DFT results

We ran HSE06 on Ga2Al2PAs3 (Fmm2) (-0.75% biaxial strain in the (001) plane) and found that its calculated VBM–CBM gap is 1.93 eV.
We ran r2SCAN on LiCuPaS3 (P2_1/m) and found that its number of electrons in occupied 3d states per Cu atom is 9.7, its occupied Cu 3d band center relative to the valence band maximum is -3.45 eV, its number of electrons in occupied 6d states per Pa atom is 2.6, its number of electrons in occupied 5f states per Pa atom is 1.8, its occupied Pa 5f band center relative to the valence band maximum is -1.81 eV and its number of electrons in occupied 3p states per S atom is 4.7.
We ran PET-OMat-S (machine-learned potential) on TiNbMo4 (P-3m1) and found that its lowest zone-center optical phonon frequency (negative if imaginary) is 169.4 cm-1.
When Cs4UGe8O20 (P2_1/c) is calculated with r2SCAN+U, the electron band mass is 0.51 m_e.
We ran r2SCAN on Ca2IrO4 (I4_1/acd) and found that its d ln μ/d ln V of the magnetic moment μ is 0.20 and its bulk modulus under hydrostatic loading is 157 GPa.
Experimentally, AlN (wurtzite, P63mc) has a thermal conductivity of 2.85 W/(cm K) (300 K, highest measured value). When zinc blende AlN is calculated with PET-OMAD-S (machine-learned potential), the average lattice thermal conductivity at 300 K is 302.1 W m⁻¹ K⁻¹ and the isotropic average of the lattice thermal conductivity tensor at 300 K in the absence of isotopic disorder is 302.6 W m⁻¹ K⁻¹.
When a neutral Cd vacancy in Li2CdSnTe4 (I-42m) is calculated with r2SCAN+rVV10, the net moment change per monovacancy (ΔM_vac) is 0.00 Bohr magnetons.
We ran EAM (force field) on Pt5Pd7 (Cm) and found that its incompressibility is 254 GPa.
Measurements on MnSe2 (pyrite, Pa-3) find an ordered moment of 5 μB (for Mn). We ran rev-vdW-DF2 on MnSe2 (P-3m1) (spins parallel) and found that its largest single-site spin moment (m_max) is 2.769 Bohr magnetons, its near-Fermi-level density of states (DOS, window half-width ≈ 0.4 eV) is 0.588 states/eV per atom and its DOS spin polarization near EF is -25.11 %.
When S_{Sn} in HfSnS3 (Pnma) (in the growth that favours it most) is calculated with r2SCAN+rVV10 with HSE06 band edges (remark: further charges may be stable), the formation energy for EF in the middle of the band gap is 2.18 eV.
Experimentally, AgAsSe2 (phase not stated) has a formation enthalpy of -54.4 kJ/mol, or -0.141 eV/atom (298 K, EMF). When AgAsSe2 (P-1) is calculated with r2SCAN+rVV10, the enthalpy of formation is -0.11 eV per atom.
When ZrFe2B2 (I4/mmm) is calculated with r2SCAN, the NN B–B separation is 1.80 Å, the nearest-neighbour Fe–B distance is 2.21 Å and the nearest-neighbour Zr–B distance is 2.56 Å.
When Y4In2O9 (P2_1/c) is calculated with r2SCAN, the density is 5.48 g/cm3, the formation energy ΔEcp relative to the most competing phases is 126 meV/atom and the cohesive energy is 6.19 eV per atom.
We ran r2SCAN with spin–orbit coupling on C16H20AuN4NaO4S6 (P-1) and found that its spin splitting of the valence band is 0.00 meV, its linear-in-k valence-band spin-splitting parameter is 0.00 eV Å, its CB spin splitting is 0.00 meV and its k-linear conduction-band spin-splitting coefficient is 0.00 eV Å.
When YAgHfS4 (Imma) (at 300 K) is calculated with r2SCAN, the phonon thermal conductivity is 1.9 W m⁻¹ K⁻¹, the lattice thermal conductivity without isotope scattering is 1.9 W m⁻¹ K⁻¹, the κph with boundary scattering for 100 nm grains is 1.3 W m⁻¹ K⁻¹, the lattice thermal diffusivity is 1.2 mm²/s, the volumetric specific heat at constant volume is 1.63 MJ/(m³ K) and the heat-capacity-weighted anharmonic linewidth-to-frequency ratio in percent is 2.9.
We ran r2SCAN+rVV10 on La3Ge3Br2 (C2/m) and found that its calculated VBM–CBM gap is 0.00 eV.
We ran HSE06 on SrCaMgSbAs (Cmc2_1) and found that its optical dielectric constant is 8.26, its RI is 2.87, its birefringence is 0.052, its electronic zero-frequency reflectivity R(0) is 0.234 and its electronic polarizability volume is 24.1 Å³ per formula unit.
We ran r2SCAN shifted to the HSE06 gap on LaBiO3 (Pnma) and found that its real part of the refractive index for E ∥ a at 589 nm is 2.22, its real part of the refractive index for E ∥ b at 589 nm is 2.25 and its nc(589 nm) is 2.30.
When Pr_{i} in Pr2O2Te (I4/mmm) (in the growth that favours it most) is calculated with r2SCAN with HSE06 band edges, the E_f(q = +3, EF = E_VBM) is 1.04 eV, the E_f(q = +2, EF = E_VBM) is 2.24 eV, the E_f(q = +1, EF = E_VBM) is 3.56 eV, the E_f(q = 0, EF = E_VBM) is 5.67 eV, the E_f(q = -1, EF = E_VBM) is 7.90 eV and the E_f(q = -2, EF = E_VBM) is 10.33 eV.
When C13H12AgN3S2 (P-1) is calculated with HSE06, the calculated minimum vertical gap between the valence and conduction bands is 3.60 eV and the calculated Eg^SOC is 3.47 eV.
When CaGaTeO6 (P-31c) is calculated with r2SCAN, the number of electrons in occupied 4s states per Ga atom is 0.5, the centroid of the occupied Ga 4s PDOS (EF = 0) is -5.42 eV, the number of electrons in occupied 4p states per Ga atom is 0.7, the centroid of the occupied Ga 4p PDOS (EF = 0) is -3.43 eV, the number of electrons in occupied 5s states per Te atom is 0.7 and the centroid of the occupied Te 5s PDOS (EF = 0) is -8.87 eV.
When Bi2CuO4 (I4cm) is calculated with r2SCAN and HSE06, the highest longitudinal piezoelectric constant e is 0.73 C m⁻², the largest longitudinal piezoelectric charge coefficient is 13.3 pC/N, the largest shear component of the piezoelectric strain tensor is 26.8 pC/N, the magnitude of dh is 14.6 pC/N, the maximum g33 over all directions is 111 mV m/N and the largest squared electromechanical coupling coefficient for thickness vibration is 6.9 %.
We ran r2SCAN on Co3Ga2Ge (Cmmm) and found that its density is 9.20 g/cm3, its formation energy ΔEcp relative to the most competing phases is 56 meV/atom, its cohesive energy is 4.06 eV per atom and its density of states at the Fermi level is 0.34 per eV per atom.
When cubic LaAlO3(100) with a BaSnF6(10-10) overlayer is calculated with r2SCAN+rVV10, the interface separation energy is 1.79 J m⁻², the minimum distance across the interface d_min is 1.82 Å and the interfacial dipole is 0.433 eV.
When BiSe2 (C2/m) is calculated with r2SCAN+rVV10, the electron affinity EEA of the free-standing monolayer is 3.57 eV, the monolayer thickness between outermost atomic centers is 2.84 Å, the interlayer d-spacing of the bulk is 5.41 Å and the min. interlayer contact length is 3.34 Å.
When luzonite-type InGa3P4 is calculated with ensemble Monte Carlo (on r2SCAN's valleys corrected by HSE06), the electron velocity roll-off from the peak field Ep to 2E_p is 19 %, the peak electron drift velocity is 1.35 10⁷ cm/s, the electric field to reach 90% of the maximum electron drift velocity is 10 kV/cm, the Monte Carlo electron mobility along the field is 2200 cm2/V·s, the average energy per electron in an electric field of 100 kV/cm is 0.359 eV and the electron v_avg from x = 0 to 50 nm under an applied field of 100 kV/cm is 1.80 10⁷ cm/s.
We ran r2SCAN on KAgC2 (P4/mmm) and found that its mean Bader charge on potassium atoms is 0.84 e, its mean Bader charge on silver atoms is 0.28 e and its mean Bader charge on carbon atoms is -0.56 e.
When GeSbP (Pm) is calculated with r2SCAN+rVV10, the occupied Sb 5p band center relative to the valence band maximum is -2.92 eV, the number of electrons in occupied 3p states per P atom is 3.5 and the occupied P 3p band center relative to the valence band maximum is -3.51 eV.
When KAgPu2S4 (Cmcm) is calculated with r2SCAN, the magnetization M is 0.00 μB/atom.
When Rb2MnH5 (P4/mmm) is calculated with r2SCAN, the E_above_hull is 16 meV/atom, the cohesive energy is 2.25 eV per atom and the density is 2.62 g/cm3.
We ran r2SCAN+U on NaCeMgBr6 (P-31c) and found that its magnetization M is 0.11 μB/atom.
We ran PBEsol on Hf5Fe4Ga (P4/mmm) and found that its unit-cell edge length a is 3.119 Å, its c lattice constant is 15.93 Å, its density is 12.71 g/cm3, its mean nearest-neighbour (NN) spacing is 2.695 Å and its minimum atomic pair distance r_min is 2.661 Å.